{"compound": "BiSc₃Te₆", "space_group": "P2/m", "method": "r²SCAN+rVV10", "conventional cell volume (Z = 8) [Å³]": 2505}